1. Ti4CrMoN6 (space group C2/m): MACE-MPA-0 (machine-learned potential) volume of the unit cell 225.7 Å³, number of formula units Z 2, volume per atom 9.404 Å³
2. vanadium digermanide (VGe2) (space group P6_222): MACE-MPA-0 (machine-learned potential) conventional cell volume 131.8 Å³, number of atoms in the cell 9
3. Ir7Zn4Ge6 (space group Im-3m): r²SCAN unit cell volume (Z = 2) 516.1 Å³, volume per atom 15.18 Å³
4. MgZnGa (space group P-6m2): r²SCAN unit cell volume (3 atoms) 52.32 Å³
5. PbTiS3 (space group Pm-3m): PET-MAD-S 1.6 (machine-learned potential) cell volume V 107.8 Å³, number of atoms in the cell 5
6. TiTaSi2 (space group R-3m): PET-OMat-S (machine-learned potential) cell volume V (hexagonal axes) 201.2 Å³, number of atoms in the cell 12
7. copper gallium oxide (CuGaO2) (space group R3m): PBE volume of the unit cell (hexagonal axes) 150.7 Å³, number of atoms in the cell 12
8. NaS2TaO7 (space group Cmcm): rev-vdW-DF2 unit-cell volume 604.0 Å³, number of atoms in the cell 44
9. SrPtSi2Ge (space group I4mm): HSEsol conventional cell volume 186.6 Å³, number of formula units Z 2
10. MnFe2Co (space group Pmm2): PET-OMat-S (machine-learned potential) conventional cell volume (Z = 2) 90.87 Å³
11. Zr9Sn4N6 (space group R-3m): r²SCAN cell volume V (hexagonal axes, Z = 3) 908.0 Å³, volume per atom 15.93 Å³
12. rock-salt sodium fluoride: PET-OMAD-S (machine-learned potential) volume of the unit cell (8 atoms) 100.4 Å³
13. alpha-NaFeO2-type potassium bismuth sulfide: r²SCAN cell volume (hexagonal axes) 327.4 Å³, number of atoms in the cell 12
14. Mn2Rh3Ge (space group P-3m1): SevenNet-0 (machine-learned potential) volume of the conventional unit cell 84.40 Å³, number of formula units Z 1
15. Nb4B2SnGe (space group P-6m2): PBEsol unit cell volume 122.7 Å³, number of atoms in the cell 8
16. In3Ga4AlN8 (space group Pm): PET-OMAD-S (machine-learned potential) unit cell volume (16 atoms) 204.1 Å³, volume per atom 12.76 Å³
17. Be3Cd2Zn2Se7 (space group R3m): r²SCAN conventional cell volume (hexagonal axes) 919.9 Å³, number of formula units Z 3
18. LiPd4Bi (space group C2/m): r²SCAN volume of the unit cell (12 atoms) 194.5 Å³
19. silver (Ag): MS2 unit cell volume 67.23 Å³, number of atoms in the cell 4
20. CdHg2Te3 (space group P-3m1): r²SCAN unit cell volume (Z = 1) 169.6 Å³
21. Sc5HfN5 (space group C2/m): r²SCAN cell volume V (Z = 2) 275.0 Å³, volume per atom 12.50 Å³
22. Be2Al3BS8 (space group P1): r²SCAN volume of the conventional unit cell 252.0 Å³, number of formula units Z 1
23. Cu2CdSnSeTe3 (space group Aem2): MACE-MPA-0 (machine-learned potential) conventional cell volume 951.9 Å³, number of atoms in the cell 32
24. Hf3Mo2C3N2 (space group I4/mmm): SevenNet-0 (machine-learned potential) cell volume (20 atoms) 232.7 Å³, volume per atom 11.63 Å³
25. Co2CuPtNi2Si6 (space group Pm): r²SCAN volume of the unit cell 158.5 Å³, number of formula units Z 1
26. WSn2 (space group P6_222): r²SCAN volume of the unit cell (9 atoms) 174.2 Å³
27. tin thiohypodiphosphate (Sn2P2S6) (space group Cmc2_1): r²SCAN+rVV10 volume of the unit cell (40 atoms) 1021 Å³, volume per atom 25.53 Å³
28. SnSi2Ge3 (space group P3m1): MS-B86bl unit cell volume 285.7 Å³, number of atoms in the cell 12, volume per atom 23.81 Å³
29. Ag2YBiTe4 (space group P2/m): vdW-DF-C09 unit-cell volume (Z = 1) 229.7 Å³
30. BeZnS2 (space group Pmc2_1): PBEsol cell volume V (8 atoms) 132.4 Å³
31. ScNiPtGa (space group P-6m2): r²SCAN cell volume 125.9 Å³, number of atoms in the cell 8, volume per atom 15.74 Å³
32. NaCo4Al2As2 (space group P4/mmm): r²SCAN volume of the unit cell 123.4 Å³, number of atoms in the cell 9, volume per atom 13.71 Å³